Computed values

Calculations on δ-AuSn [No. 194] with PBE+D3 yield a unit cell volume (Z = 2) of 91.52 Å³ and a volume per atom of 22.88 Å³.
With r²SCAN, we obtain for TiSiC2 [R3m] a unit cell volume (hexagonal axes, Z = 3) of 140.7 Å³ and a volume per atom of 11.72 Å³.
With GGA-PBEsol, we obtain for tetragonal HfPd$_{2}$Cu [No. 139] a cell volume (8 atoms) of 119.9 Å³.
With r²SCAN, we obtain for rhombohedral potassium hexachlorohafnate [No. 148] a cell volume V (hexagonal axes, Z = 3) of 767.9 Å³.
Calculations on RbNa2CeBr8 [P2/m] with r²SCAN+rVV10 yield a unit cell volume of 414.1 Å³ and a number of atoms in the cell of 12.
With GFN1-xTB (tight binding), we obtain for orthorhombic Ge$_{5}$C [No. 44] a unit cell volume (12 atoms) of 240.5 Å³.
Calculations on triclinic MgSO$_{3}$·5H$_{2}$O [No. 1] with r²SCAN+rVV10 yield a cell volume of 162.4 Å³ and a number of formula units Z of 1.
With r²SCAN+D3(BJ), we obtain for TiSnSe2Te2 [P2/m] a unit cell volume (Z = 1) of 165.1 Å³ and a volume per atom of 27.52 Å³.